Simulation summary

* orthorhombic CaIn3Sn in Cmcm: r2SCAN meta-GGA d_NN(In–Sn) 2.89 angstrom, d_NN(Ca–Sn) 3.19 angstrom
* cubic InMo4Se8 in F-43m: r2SCAN meta-GGA VBM offset between the two spin channels 0.09 eV, CBM offset between the two spin channels 0.62 eV
* cubic YMgPdCu in F-43m: r2SCAN meta-GGA shear elastic modulus 19.4 GPa, Young's modulus 53.9 GPa, Poisson ratio (ν) 0.39, ρ 6.31 g/cm^3, bulk modulus B 84.8 GPa, universal anisotropy index A^U 0.18
* monoclinic PoCl in C2/m: r2SCAN+rVV10 shifted to the HSE06 gap calculated absorption threshold measured from the band-gap energy 0.74 eV, direct absorption onset at α = 10 μm⁻¹ 2.19 eV, 589 nm absorption coefficient due to k-conserving transitions 6.0 per μm, ideal PCE at 0.5 μm absorber thickness (direct transitions only) 18.1 %
* tetragonal Hg10TiGe4Te20(120) in I-4: r2SCAN+rVV10 (remark: perhaps lowered by a distortion) E_surf 0.42 J m-2
* amorphous Al1O1.09N0.27 on 4H-SiC: r2SCAN with hybrid band edges (remark: a learned potential made the glass; this method failed a lab check: barrier for electrons) conduction band offset of the insulator with respect to the semiconductor 0.605 eV
* monoclinic Cs7Fe4S8 in Cc: r2SCAN+rVV10 number of electrons in occupied 5p states per Cs atom 6.0, DOS-weighted average of E − E_VBM over occupied Cs 5p states -8.98 eV, number of electrons in occupied 3d states per Fe atom 6.4, DOS-weighted average of E − E_VBM over occupied Fe 3d states -3.19 eV, number of electrons in occupied 3p states per S atom 5.1, DOS-weighted average of E − E_VBM over occupied S 3p states -2.61 eV
* cubic Cs2RuBr6 in Fm-3m: MACE-MPA-0 (machine-learned potential) heat of formation -1.19 eV/atom
* cubic Hf2Rh6C in Fm-3m: MACE-MPA-0 (machine-learned potential) isotropic shear modulus μ (Hill approximation) 107.3 GPa, isotropic Young's modulus in the Voigt–Reuss–Hill (VRH) scheme 279.6 GPa, elastic stiffness c11 356.7 GPa, elastic stiffness c12 177.5 GPa, elastic stiffness c44 121.0 GPa, VRH Poisson's ratio 0.303
* rhombohedral Pt3AlO2 in R-3m: r2SCAN meta-GGA (remark: the magnetic order is undecided) magnetization M 0.18 Bohr magnetons per atom
* tetragonal ZrIn2Ga in I4/mmm, P = 1.5 GPa: DFT-LDA (remark: without LO-TO splitting) maximum zone-center phonon frequency (no LO-TO splitting) 200 cm⁻¹
* monoclinic HgGeSe in C2/m: HSE06 with spin–orbit coupling intrinsic electrical conductivity divided by the relaxation time at 300 K 74 ×10¹⁸ per Ω m s, intrinsic electrical conductivity divided by the relaxation time at 600 K 76 ×10¹⁸ per Ω m s, intrinsic electrical conductivity divided by the relaxation time at 900 K 78 ×10¹⁸ per Ω m s
* hexagonal WMo2N3 in P63/mcm: r2SCAN meta-GGA ρ 11.54 g/cm^3, atomisation energy per atom 6.00 eV/atom, DOS at the Fermi level 0.339 per eV per atom
* triclinic C6H11BrN2O in P-1: r2SCAN+rVV10 incompressibility 13 GPa
* rhombohedral C5N4 in R3c: r2SCAN meta-GGA ρ 1.36 g/cm^3, energy relative to competing phases 753 meV/atom, atomisation energy per atom 5.61 eV/atom
* CuInTe2(110) (I-42d)/CdSnAs2(110) (I-42d) interface: r2SCAN+rVV10 with dielectric-dependent hybrid r2SCAN band edges (remark: not checked against measurements) valence band offset of the film with respect to the substrate 0.19 eV, conduction band offset of the film with respect to the substrate 0.78 eV